Simulation summary

## orthorhombic La2WO6 (Pmn2_1), self-trapped hole (STH)
r²SCAN results
trapping energy: 0.93 eV
level above valence band: 2.25 eV
distortion energy: 1.32 eV

## CdZnSe2 (P-4m2), self-trapped hole
r²SCAN+rVV10 results
remark: no self-trapped carrier was found
trapping energy: 0.00 eV

## monoclinic Cu2CdSiSe2S2 (C2), self-trapped hole (STH)
r²SCAN results
remark: no self-trapped carrier was found
trapping energy: 0.00 eV

## triclinic BaV8O21 (P-1), self-trapped hole (STH)
r²SCAN results
trapping energy: 0.56 eV
level above valence band: 1.44 eV
distortion energy: 0.88 eV

## Rb2ThF6 (P-62m), self-trapped electron
r²SCAN results
trapping energy: 1.18 eV
level below conduction band: 2.68 eV
distortion energy: 1.50 eV
hopping barrier: 0.33 eV

## tetragonal YAgTe2 (P-42_1m), electron trapped by its own lattice distortion
r²SCAN+rVV10 results
remark: no self-trapped carrier was found
trapping energy: 0.00 eV